Simulation summary

According to Boltzmann equation in r2SCAN, with Nd's mass set to 40.1, Ca2NdTaO6 (space group No. 7) (temperature: 300, mass of: Nd, mass: 40.1) has a coherence fraction κ_C/(κ_P + κ_C) at 300 K from r2SCAN BTE calculations with one element's mass modified of 34.75 %, a four-phonon contribution to the total scattering rate of heat-carrying phonons at 300 K with one element's mass modified (BTE, r2SCAN) of 23.6 %, a phonon mean free path at 50% cumulative lattice thermal conductivity at 300 K (BTE, r2SCAN, one element's mass changed) of 17.3 nm, a κ_L along a at 300 K (BTE, r2SCAN, one element's mass modified) of 2.15 W m⁻¹ K⁻¹, a r2SCAN lattice thermal conductivity κ_lat in the b direction at 300 K from the Boltzmann transport equation with one element's mass altered of 2.05 W m⁻¹ K⁻¹ and a κ_L along c at 300 K (r2SCAN BTE, mass of one atomic species changed) of 2.25 W m⁻¹ K⁻¹.
At the Boltzmann equation in r2SCAN, with Al's mass set to 69.7 level, 2H delafossite copper aluminum oxide (temperature: 300, mass of: Al, mass: 69.7) shows a coherence fraction κ_C/(κ_P + κ_C) at 300 K from r2SCAN BTE calculations with one element's mass modified of 0.29 %, a four-phonon contribution to the total scattering rate of heat-carrying phonons at 300 K with one element's mass modified (BTE, r2SCAN) of 7.4 %, a phonon mean free path at 50% cumulative lattice thermal conductivity at 300 K (BTE, r2SCAN, one element's mass changed) of 217.4 nm, a κ_L along a at 300 K (BTE, r2SCAN, one element's mass modified) of 39.56 W m⁻¹ K⁻¹, a r2SCAN lattice thermal conductivity κ_lat in the b direction at 300 K from the Boltzmann transport equation with one element's mass altered of 39.56 W m⁻¹ K⁻¹ and a κ_L along c at 300 K (r2SCAN BTE, mass of one atomic species changed) of 67.76 W m⁻¹ K⁻¹.